In2RuNi (P4/mmm) by r2SCAN => real part of the dielectric function at 633 nm -2.1, imaginary permittivity ε″ at 633 nm 14
In2Sb2S3Te3 (R3m), Zn substituting for In (next to 6 S), 12.5% Zn by r2SCAN+D3(BJ) (remark: doubtful: the k-mesh, or the interpolation on it, may be too coarse) => calculated width of the largest electronic gap close to E_F 0.430 eV
Cl3F (Cmc2_1) by r2SCAN+D3(BJ) (remark: without LO-TO splitting) => ω_max(Γ) 584 1/cm
BaAu2SnSe3S (P1), electrons by HSE06 + SOC => largest ratio of power factor to scattering time at 300 K with a thermopower of at least 100 μV/K in magnitude 4.3 ×10¹⁰ W/(m K² s)
BeTlNaI4 (P2_1/m) by r2SCAN+rVV10 => E above hull 19 meV per atom, atomization energy per atom 2.78 eV per atom, D_calc 5.05 g/cm3, spin-orbit-corrected formation energy per atom -0.854 eV per atom
Sr5N2Se2 (C2/m) by PBEsol (remark: doubtful) => mean electronic dielectric constant ε_∞ 6.415, static refractive index n(0) averaged over directions 2.533
CrNaAs2O7 (C2) by r2SCAN+U => E above hull 5 meV per atom, D_calc 4.24 g/cm3
CsGd(SO4)2 (caesium gadolinium sulfate) (P-3) by r2SCAN => E above hull 0.0 meV per atom, atomization energy per atom 5.01 eV per atom, D_calc 3.68 g/cm3
SnCdPb3Te5 (R3m) by B3LYP (remark: doubtful: it relaxed to a cell whose proportions differ from the given one's by over 8%) => calculated minimum direct band gap 1.779 eV
C26H18I2N2Pd (P-1) by r2SCAN+rVV10 => electric field gradient (EFG) V_zz at nitrogen nuclei -3.09 ×10²¹ V/m², nitrogen electric field gradient (EFG) asymmetry parameter 0.90, N quadrupolar coupling magnitude 1.53 MHz, max. NQR freq. (N) 1.49 MHz, electric field gradient (EFG) V_zz at iodine nuclei 57.5 ×10²¹ V/m², iodine electric field gradient (EFG) asymmetry parameter 0.14
HfGeO4 (I41/amd) by r2SCAN => heat of formation -2.8 eV per atom
Zn3Mg2O5 (Imm2) by PBEsol => calculated VBM–CBM gap 1.4 eV [expt.: Zn0.6Mg0.4O (alloy, wurtzite, P63mc): optical gap 4.35 eV (film, 298 K, approximate, excitonic absorption edge, barrier layers, optical transmittance)]
Hg3HfTi2N6 (C2/m) by LAK => hole effective mass (harmonic mean over directions) 0.461 m₀
Ga4Pt3RhBa2 (P-4m2) by r2SCAN => Ba 5d partial density of states at the Fermi level per eV per Ba atom 0.38, Rh 4d partial density of states at the Fermi level per eV per Rh atom 0.26, Pt 5d partial density of states at the Fermi level per eV per Pt atom 0.21, Ga 4s partial density of states at the Fermi level per eV per Ga atom 0.078, Ga 4p partial density of states at the Fermi level per eV per Ga atom 0.38
BaDy2CoO5 (Pnma) by HSE06 (remark: 4f moments left out) => largest sphere-integrated Co moment magnitude 2.52 Bohr magnetons
HfIn3F7 (Cm), conduction electrons by r2SCAN + SOC => (S²σ/τ)_max at T = 300 K 6.2 ×10¹⁰ W/(m K² s), (S²σ/τ)_max at T = 600 K 15 ×10¹⁰ W/(m K² s), (S²σ/τ)_max at T = 900 K 25 ×10¹⁰ W/(m K² s)
AlAg3BaSi (P-6m2) by PBEsol with the coupling to phonons => Sommerfeld coefficient 13.34 mJ/(mol K²)
K2Al2Sb2O7 (P-3m1) by r2SCAN => vibrational free energy at 50 K 66 meV per atom, vibrational free energy at 100 K 63 meV per atom, vibrational free energy at 200 K 50 meV per atom, vibrational free energy at 298 K 29 meV per atom, vibrational free energy at 600 K -70 meV per atom, vibrational free energy at 1000 K -257 meV per atom
RhPdSrO6 (P312) by r2SCAN => electron effective mass m* 16.00 m₀
BaGa4C5 (P21/m) by r2SCAN+rVV10 => D_calc 4.94 g/cm3, signed distance to the hull of all other phases (positive above) 69 meV per atom, atomization energy per atom 5.48 eV per atom, electronic density of states at the Fermi level N(E_F) 0.17 per eV per atom
C14H8N2O2 (P2_1/c) by r2SCAN+rVV10 => heat of formation -0.1 eV per atom
InCo4Y (F-43m) by r2SCAN => volume magnetization μ_0M 0.85 T, spin polarization at the Fermi level -54 %
Cs2USe3 (C2/m) by r2SCAN+rVV10 => electron effective mass m* 10.00 m₀
HfAg3F7 (Cm), holes in the valence band by r2SCAN + SOC (remark: The holes are so heavy that they may hop rather than move in bands, which the calculation assumes) => Seebeck coefficient at 900 K and a carrier concentration of 1e+18 cm⁻³ 872 μV/K, Seebeck coefficient at 900 K and a carrier concentration of 1e+19 cm⁻³ 674 μV/K, Seebeck coefficient at 900 K and a carrier concentration of 1e+20 cm⁻³ 476 μV/K, Seebeck coefficient at 900 K and a carrier concentration of 1e+21 cm⁻³ 276 μV/K
BiIn2Ca (P4/mmm) by r2SCAN => density of states within about 0.4 eV of the Fermi energy 0.425 states/eV per atom
Sr3CrN4 (Pmn21) by r2SCAN => E above hull 169 meV per atom, atomization energy per atom 4.42 eV per atom, D_calc 4.24 g/cm3
MgPb2O3 (Pnma) by r2SCAN => heat of formation -1.7 eV per atom
IrOF4 (P-3c1) by r2SCAN => heat of formation -1.4 eV per atom
MgCd2Te3 (Cc), at 300 K by r2SCAN+rVV10 => phonon frequency at which cumulative κ_lat reaches 50% of the total 21 1/cm, phonon frequency at which cumulative κ_lat reaches 90% of the total 51 1/cm
Zr7AlN2 (Fm-3m) by r2SCAN => heat of formation -0.9 eV per atom
GeSbSe (Pnna) by r2SCAN+rVV10 => mean vibrational wavenumber of the Ge sublattice 187 1/cm, mean vibrational wavenumber of the Sb sublattice 115 1/cm, mean vibrational wavenumber of the Se sublattice 133 1/cm
UCa2Cs2S6 (C2/m) by r2SCAN+rVV10 => E above hull 35 meV per atom, atomization energy per atom 4.61 eV per atom, D_calc 3.79 g/cm3, spin-orbit-corrected formation energy per atom -1.862 eV per atom